DFT results

| Compound | Symmetry | Functional | Result |
|---|---|---|---|
| hexagonal Cd₃S₂Te | P6₃mc, hexagonal | PBEsol+D3(BJ) | conventional cell volume 326.4 Å³; number of atoms in the cell 12; volume per atom 27.20 Å³ |
| HfTi2N3 | P-3m1 | PBE | conventional cell volume 62.36 Å³; number of formula units Z 1; volume per atom 10.39 Å³ |
| trigonal Cu₂ZrP₂ | P3̄m1, trigonal | OFR2 | conventional cell volume (5 atoms) 76.09 Å³ |
| monoclinic Ba₂GaSe₄ | P2₁/c, monoclinic | LAK | conventional cell volume (Z = 8) 1814 Å³ |